When Ba2HgCdTe4 (P21/m) is calculated with r2SCAN+rVV10, the total spin moment is 0.00 μB per formula unit.